DFT results

crystal  space group  case  method  result
Sc2Pd3Sn2  R3m  (11-20) surface, 11.3 Å film  r²SCAN  density of states within about 0.2 eV of the Fermi level 0.637 states/eV per atom
Ti6Cd2Cu  Fmmm  uniaxially strained by +2.25% along [010], zero transverse strain  PBEsol  density of states within about 0.2 eV of the Fermi level 0.856 states/eV per atom; energy relative to the unstrained cell 3.181 meV/atom; uniaxial stress, positive in tension 2.673 GPa
WP  P63/mmc  -  HSE06  density of states within about 0.2 eV of the Fermi level 0.685 states/eV per atom; mean Fermi velocity 4.806 10⁵ m/s
Pd7Te  Fm-3m  -  HSE06  density of states within about 0.2 eV of the Fermi level 0.846 states/eV per atom
Ti6InBi  Pm-3  -  r²SCAN+rVV10  density of states within about 0.2 eV of the Fermi level 1.569 states/eV per atom
vanadium aluminum carbide (V2AlC)  R-3m  -  vdW-DF-cx  density of states within about 0.2 eV of the Fermi level 0.843 states/eV per atom; mean Fermi velocity 2.440 10⁵ m/s
In2CO  R-3m  +1.6% biaxial strain in the (0001) plane, other dimensions held  vdW-DF2  density of states within about 0.2 eV of the Fermi level 0.158 states/eV per atom
Ti4GaN2S  P-6m2  -  r²SCAN+rVV10  density of states within about 0.2 eV of the Fermi level 0.489 states/eV per atom